Simulation summary

formula & symmetry & theory & calculated electronic band gap E_g in the nonpolar reference state [eV] \\
\hline
ordered Cd0.25Zn0.75O & P3m1 & DFT (r2SCAN) & 0.70 \\